r²SCAN gives ScV2C2 [No. 166] a unit-cell volume (hexagonal axes) of 172.9 Å³ and a number of atoms in the cell of 15. r²SCAN+SOC predicts that bcc molybdenum has a unit-cell volume (2 atoms) of 31.37 Å³.